{"compound": "BaAu2O2", "space_group": "I41/amd, no. 141", "method": "PBEsol", "elastic stiffness c13 [GPa]": 69.92, "elastic stiffness c33 [GPa]": 172.2, "elastic stiffness c44 [GPa]": 1.72, "ν (Hill average)": 0.435}
{"compound": "BaPtSn2Si", "space_group": "I4mm", "method": "SevenNet-0 (machine-learned potential)", "formation energy [eV per atom]": -0.68}
{"compound": "Ba5Cr5O14", "space_group": "P-3m1, no. 164", "system": "double counting: fixed, kelvin: 600", "method": "r2SCAN+DMFT at 600 K with a fixed double counting, paramagnetic", "paramagnetic DMFT band gap [eV]": 0.0, "maximum persistent local moment μ_loc (one Cartesian component, paramagnetic DMFT) [μB]": 2.72, "largest DMFT instantaneous local moment m_inst along the spin quantisation axis [μB]": 2.93}
{"compound": "Mn9Fe", "space_group": "C2/m, no. 12", "method": "r2SCAN", "total magnetic moment per atom [μB per atom]": 0.00}
{"compound": "rocksaline MgMoN2", "method": "an optimally tuned hybrid with spin-orbit coupling", "theoretical energy gap [eV]": 1.14}
{"compound": "TiAl(101)/Ti-ended aluminium diboride-structured TiB2(0001)", "method": "r2SCAN+rVV10", "ideal work of separation [J/m2]": 4.33, "metal–substrate work of adhesion Wa (not exceeding 2σ_metal) [J/m2]": 4.09, "angle of contact [°]": 0, "interface spacing [Å]": 2.40}
{"compound": "SiSe2", "space_group": "I4/mcm, no. 140", "system": "arsenic atom occupying a selenium lattice site", "method": "HSE06", "(0/-1) CTL above the VBM [eV]": 1.64, "(0/-1) CTL below the CBM [eV]": 0.86}
{"compound": "SmBiV2W2O12", "space_group": "P21", "system": "temperature: 300", "method": "Boltzmann equation in r2SCAN+U", "remark": "without scattering by spins", "κl,avg at T = 300 K from r²SCAN+U [W m⁻¹ K⁻¹]": 2.58, "minimum over directions of the lattice thermal conductivity κl at 300 K from Boltzmann transport using r2SCAN with a Hubbard U correction [W m⁻¹ K⁻¹]": 1.99, "r2SCAN+U Boltzmann-transport phonon thermal conductivity anisotropy factor (highest/lowest direction) at T = 300 K": 1.69}
{"compound": "Ir2CoAl3", "space_group": "P-3m1, no. 164", "method": "r2SCAN", "mean density of states in a window of roughly ±0.2 eV centred on EF [states/eV per atom]": 0.423, "polarization-averaged intraband plasma energy [eV]": 4.179, "Drude plasma frequency for light polarized in the basal plane [eV]": 4.196, "intraband plasma frequency ωp (E ∥ c) [eV]": 4.144, "(ρλ)_avg over directions [10⁻¹⁶ Ω m²]": 21.07, "ρλ perpendicular to the c-axis [10⁻¹⁶ Ω m²]": 20.90}
{"compound": "Ba5PdSe4", "space_group": "I4/mmm, no. 139", "method": "r2SCAN+rVV10 shifted to the HSE06 gap", "refractive index for 589 nm light polarised normal to the c axis": 2.68, "refractive index at 589 nm for light polarized along c": 2.89}
{"compound": "CuInF6", "space_group": "R-3", "system": "at 300 K", "method": "r2SCAN", "cubic-to-harmonic force ratio in percent at classical thermal displacements": 20, "percent 4-phonon contribution to τ⁻¹ of heat-carrying phonons": 9, "percentage of κ_lat carried by phonon coherences": 4}
{"compound": "Fddd RuAl2(001) on R-3m TlBiS2(0001)", "method": "r2SCAN+rVV10", "ideal work of separation [J/m2]": 0.873, "minimum distance across the interface d_min [Å]": 2.61, "interfacial dipole shift [eV]": 1.03}
{"compound": "KZn(HSO4)(SO4)·2H2O", "space_group": "P1, no. 1", "method": "r2SCAN", "formation energy [eV per atom]": -1.45}
{"compound": "Mg3FeO4", "space_group": "P21/m", "method": "r2SCAN+U", "mean atomic spin moment of iron including its induced spin density [μB]": 4}
{"compound": "Sr2NiPd4Ge3", "space_group": "P-4m2", "method": "r2SCAN", "total magnetic moment per atom [μB per atom]": 0.00}
{"compound": "CsLaSTe", "space_group": "R3m, no. 160", "method": "r2SCAN", "a-axis lattice constant [Å]": 4.529, "c [Å]": 25.63}
{"compound": "La2RhPt3Al4", "space_group": "P-4m2", "method": "r2SCAN", "reflectance at 450 nm [%]": 49, "reflectance at 550 nm [%]": 53, "reflectance at 633 nm [%]": 56, "reflectance at 650 nm [%]": 57}
{"compound": "La4Ga2Sn3Ge3", "space_group": "C2, no. 5", "method": "PET-OMAD-S (machine-learned potential)", "lowest Γ-point phonon frequency excluding acoustic modes (imaginary reported as negative) [cm-1]": -56.66}
{"compound": "Tb3Al2(001)", "space_group": "P42/mnm, no. 136", "system": "Al termination above Tb", "method": "r2SCAN", "WF [eV]": 3.29}
{"compound": "K2AgSnBr6", "space_group": "I4/m, no. 87", "method": "r2SCAN+rVV10", "Drude plasma energy ħΩ_p [eV]": 2.03, "RMS Fermi velocity [×10⁵ m/s]": 5.46, "ρ0 × λ [×10⁻¹⁶ Ω m²]": 65.7, "minimum unscreened plasma frequency [eV]": 1.92, "maximum plasma frequency [eV]": 2.23, "ρλ product along the best axis [×10⁻¹⁶ Ω m²]": 59.1}
{"compound": "Ta6Mo5Si", "space_group": "Immm, no. 71", "method": "r2SCAN", "formation energy [eV per atom]": -0.23}
{"compound": "Lu2N", "space_group": "I41/amd, no. 141", "method": "PBEsol", "bulk elastic modulus [GPa]": 105}
{"compound": "Pd4Au5Ga", "space_group": "C2/m, no. 12", "method": "r2SCAN", "(ρλ)_max (worst transport axis) [×10⁻¹⁶ Ω m²]": 16.4}
{"compound": "Zn3In2Se6", "space_group": "R3, no. 146", "system": "at 600 K", "method": "r2SCAN+rVV10", "median MFP of heat-carrying phonons [nm]": 50, "median velocity of the phonons responsible for heat conduction [km s⁻¹]": 1.8, "median relaxation time of heat-carrying phonons [ps]": 27}